K3ErSb2O6 (P-3m1); DFT-r2SCAN; Vzz at the Sb nucleus -31.7 ×10²¹ V/m²; EFG asymmetry parameter η at the Sb site 0.00; Sb quadrupolar coupling magnitude 417 MHz; highest Sb NQR frequency 125 MHz; Vzz at the O nucleus 7.59 ×10²¹ V/m²; EFG asymmetry parameter η at the O site 0.17
Ge4SSe4Sr (Immm, No. 71); DFT-r2SCAN; cell volume per atom 23.6 A^3/atom